Calculated properties

| Formula | Space group | Case | Theory | Result |
|---|---|---|---|---|
| CsKNb2O6 | R3m | - | r2SCAN+D3(BJ)-ATM | lowest zone-center optical phonon frequency (negative if imaginary) 145.2 cm^-1; average high-frequency dielectric constant 4.655; isotropically averaged refractive index n(λ → ∞) 2.158; refractive index difference ne − no -0.150 |
| Ga7As6N | No. 119 | - | DFT-r2SCAN | lowest zone-center optical phonon frequency (negative if imaginary) 49.64 cm^-1; average lattice thermal conductivity at room temperature 7.047 W/mK; lattice thermal conductivity κ⊥ (normal to c) at room temperature 8.076 W/mK; isotropic average of the lattice thermal conductivity tensor at room temperature in the absence of isotopic disorder 7.099 W/mK |
| germanium disulfide | No. 152 | -0.75% biaxial strain in the (0001) plane | DFT-PBEsol | lowest zone-center optical phonon frequency (negative if imaginary) 54.67 cm^-1 |
| ScTi2InC | No. 123 | - | PET-OMat-S (machine-learned potential) | lowest zone-center optical phonon frequency (negative if imaginary) 139.1 cm^-1 |
| Sc2PO | No. 166 | - | DFT-HSE06 | lowest zone-center optical phonon frequency (negative if imaginary) 193.2 cm^-1 |
| Ta2MoAsP2 | No. 38 | - | PET-MAD-S 1.6 (machine-learned potential) | lowest zone-center optical phonon frequency (negative if imaginary) 134.6 cm^-1 |
| SnTiS2Se2 | P3m1 | - | rVV10 | lowest zone-center optical phonon frequency (negative if imaginary) 14.53 cm^-1 |
| MoCu4 | No. 166 | - | DFT-PBEsol | lowest zone-center optical phonon frequency (negative if imaginary) 70.65 cm^-1 |